Formula & Space group & Method & B0 [GPa] \\
\hline
Pd5SiP & #123 & DFT-PBEsol & 202 \\
Ba3PdIn3 & #12 & DFT (r2SCAN) & 27 \\